## L12 PtFe$_3$
r2SCAN results
magnetic moment: 9.29 μB/formula unit